Computed values

DFT-r2SCAN predicts that Vac(Zn)⁰ in Pt3Si4Sr2Zn (P-4m2, no. 115) (in the zinc-rich limit) has an unrelaxed formation energy E_f of 1.25 eV and a ΔM_tot of 0.0 Bohr magnetons.